Calculations on defect chalcopyrite HgGa2Se4 in I-4 (+3% uniaxial strain along [001]) with r2SCAN meta-GGA yield a direction-averaged hole mass m_h (harmonic mean) of 0.294 mₑ, a total energy per atom referenced to zero strain of 2.261 meV/atom and a uniaxial tensile stress (negative in compression) of 0.990 GPa. Calculations on TaTi3Hf2N6 in C2/m, No. 12 with r2SCAN meta-GGA yield a ħω_p of 6.87 eV, a Fermi velocity v_F (rms) of 6.71 ×10⁵ m/s, a ρ·λ of 7.37 ×10⁻¹⁶ Ω m², a min. plasma freq. of 6.47 eV, a maximum plasma frequency of 7.28 eV and a resistivity × MFP along the best axis of 6.79 ×10⁻¹⁶ Ω m². With r2SCAN meta-GGA, we obtain for Zn4Au3Pt2 in C2/m, No. 12 a Pt 5d orbital occupancy per atom of 9.4, a band center ε_5d − E_F of occupied Pt states of -3.28 eV, an Au 5d orbital occupancy per atom of 9.8, a band center ε_5d − E_F of occupied Au states of -5.07 eV, a Zn 3d orbital occupancy per atom of 10 and a band center ε_3d − E_F of occupied Zn states of -7.71 eV. With r²SCAN+rVV10 with HSE06 band edges, we obtain for Tb on Ag's site in CsAgHfTe3 in P21/m (in the growth that favours it most) (remark: further charges may be stable) a formation energy for E_F in the middle of the band gap of 1.93 eV. With r²SCAN+U, we obtain for MnInO5B in P3, No. 143 a highest magnetic moment on any atom of 2.74 μ_B, a μ_0M_s of 0.00 T and an energy of the lowest non-ferromagnetic order relative to the ferromagnetic state of -9 meV per magnetic atom. With r2SCAN meta-GGA, we obtain for ScMoO4Cl in C2/m a Sc 3d orbital occupancy per atom of 1.1, an occupied Sc 3d band center relative to the valence band maximum of -2.48 eV, a Mo 4d orbital occupancy per atom of 3.4, an occupied Mo 4d band center relative to the valence band maximum of -4.02 eV, an O 2p orbital occupancy per atom of 4.8 and an occupied O 2p band center relative to the valence band maximum of -2.33 eV. Calculations on Cu2ZnSnS4 in I-42m with r2SCAN meta-GGA yield an rms thermal displacement of Cu atoms parallel to c at 298 K of 0.125 Å, an rms displacement of Cu perpendicular to c at 298 K of 0.124 Å, an rms thermal displacement of Zn atoms parallel to c at 298 K of 0.108 Å, an rms displacement of Zn perpendicular to c at 298 K of 0.106 Å, an rms thermal displacement of Sn atoms parallel to c at 298 K of 0.090 Å and an rms displacement of Sn perpendicular to c at 298 K of 0.091 Å. Calculations on amorphous La0.53Zr0.4Ta0.07O1.77 with r²SCAN+rVV10 (remark: a learned potential made the glass) yield an electronic dielectric constant of 4.38 and a static dielectric constant ε_0 of 25.6. Calculations on n-type carriers in rock-salt barium monoselenide with HSE06 + SOC yield a maximum PF/τ at 300 K of 10 ×10¹⁰ W/(m K² s), a maximum PF/τ at 600 K of 29 ×10¹⁰ W/(m K² s) and a maximum PF/τ at 900 K of 52 ×10¹⁰ W/(m K² s). Calculations on Zn4GeSiS4 in R3m, No. 160 with TASK yield a calculated TASK band gap indirectness (E_dir − E_g) of 0.22 eV. With HSE06 hybrid DFT, we obtain for Y2LaLi3Se6 in C2/m, No. 12 a calculated band gap of 2.43 eV. With GGA-PBEsol, we obtain for FeTaGe in Pnma, No. 62 an enthalpy of formation of -0.39 eV atom⁻¹. With r²SCAN+rVV10, we obtain for Bi2In2Sr in Cmcm, No. 63 a bare conduction-electron plasma energy E_p of 4.63 eV, a lowest bare plasma energy over all polarisations of 1.57 eV, an energy of the lowest-lying plasmon of 12.18 eV, a solar absorptance α_s (opaque) of 32 %, a daylight transmission at 10 nm thickness of 17 % and a spectral width of the hyperbolic regime of 0.00 eV. Calculations on C12H8N2NaO8P in P-1, No. 2 with r²SCAN+rVV10 yield an atomic volume of 10.1 Å³ per atom. With r2SCAN meta-GGA, we obtain for Zn3Fe2Zr3 in P-62m, No. 189 a width of the magnon spectrum of 594 meV. Calculations on Co2Rb5O4 in P-1, No. 2 with r2SCAN meta-GGA yield a largest local spin moment inside an integration sphere of 2.14 μ_B. With MS-PBEl, we obtain for CsAgF4 in P4/mmm a N(E) within ~0.2 eV of E_F of 0.199 states/eV per atom. With r²SCAN+U, we obtain for cubic manganese hexafluorozirconate a m_e* of 11.00 mₑ. With r²SCAN + SOC, we obtain for n-type carriers in Ti2ZnCaO6 in C2/c, No. 15 a maximum PF/τ at 300 K of 17 ×10¹⁰ W/(m K² s), a maximum PF/τ at 600 K of 20 ×10¹⁰ W/(m K² s) and a maximum PF/τ at 900 K of 20 ×10¹⁰ W/(m K² s). With r2SCAN meta-GGA, we obtain for ZnCo2Si in P4/mmm, No. 123 a N(E) within ~0.4 eV of E_F of 0.474 states/eV per atom. Calculations on Cu2Sc in I4/mmm, No. 139 with r2SCAN meta-GGA yield an average vibrational frequency of the scandium atoms of 223 cm⁻¹ and an average vibrational frequency of the copper atoms of 132 cm⁻¹. With HSE06 hybrid DFT, we obtain for Mn3BeO4 in I-42m, No. 121 a calculated E_g (direct) of 2.67 eV, a mass per unit volume of 4.43 g cm⁻³ and a ΔE vs. competing phases of 62 meV/atom. Calculations on AlGa2CuSr in I-4m2, No. 119 with r2SCAN meta-GGA yield a principal EFG component V_zz at the Al site of -1.01 ×10²¹ V/m², an Al-site field-gradient asymmetry parameter of 0.00, a magnitude of e²qQ/h at the Al site of 3.57 MHz and a maximum aluminum nuclear quadrupole resonance (NQR) frequency of 1.07 MHz. With HSE06 + SOC, we obtain for n-type carriers in CsAl(SO4)2 (anhydrous cesium alum) in P-3m1, No. 164 a thermopower S with 1e+18 carriers/cm³ at 600 K of -497 μV K⁻¹, a thermopower S with 1e+19 carriers/cm³ at 600 K of -301 μV K⁻¹ and a thermopower S with 1e+20 carriers/cm³ at 600 K of -126 μV K⁻¹. Calculations on Ag2BAsS4 in Pmn21, No. 31 with r2SCAN meta-GGA yield a principal EFG component V_zz at the Ag site of 6.53 ×10²¹ V/m², an Ag-site field-gradient asymmetry parameter of 0.27, a principal EFG component V_zz at the B site of 0.68 ×10²¹ V/m², a B-site field-gradient asymmetry parameter of 0.62, a magnitude of e²qQ/h at the B site of 0.671 MHz and a maximum boron nuclear quadrupole resonance (NQR) frequency of 0.356 MHz. Calculations on NaPtIn5 in P4/mmm with r2SCAN meta-GGA yield a R at λ = 450 nm of 70 %, a R at λ = 550 nm of 78 %, a R at λ = 633 nm of 76 % and a R at λ = 650 nm of 75 %. With r2SCAN meta-GGA, we obtain for VScSi in Pnma, No. 62 an electronic DOS at the Fermi energy of 0.054 per eV per atom. With r2SCAN meta-GGA, we obtain for orthorhombic scandium(III) molybdate an electron effective mass along the b axis of 1.1 mₑ, an electron m* (∥ c) of 1.1 mₑ and an electron effective mass along [100] of 20 mₑ. With r²SCAN+rVV10, we obtain for RbNa2GaI4 in P2/m an energy separation ΔE to the next valence band of 0.68 eV. With r2SCAN meta-GGA, we obtain for Al8Pt3La3 in C2/m, No. 12 a La 5d contribution to N(E_F) in states per eV per La atom of 0.68, a La 4f contribution to N(E_F) in states per eV per La atom of 0.086, a Pt 5d contribution to N(E_F) in states per eV per Pt atom of 0.20 and an Al 3p contribution to N(E_F) in states per eV per Al atom of 0.32. Calculations on BaSr2TeSeS in P1 (1 + 1 superlattice) with HSE06 hybrid DFT yield a mass per unit volume of 4.504 g cm⁻³, a mean nearest-neighbor separation of 3.113 Å, a cell length a of 7.906 Å, a b-axis lattice constant of 7.932 Å, a lattice constant c of 7.936 Å and an average bond length from S to its 6 closest atoms of 3.162 Å. With HSE06 + SOC, we obtain for holes in Y3Si6N11 in P4bm a thermopower S with 1e+18 carriers/cm³ at 300 K of 568 μV K⁻¹, a thermopower S with 1e+19 carriers/cm³ at 300 K of 371 μV K⁻¹, a thermopower S with 1e+20 carriers/cm³ at 300 K of 185 μV K⁻¹ and a thermopower S with 1e+21 carriers/cm³ at 300 K of 51 μV K⁻¹.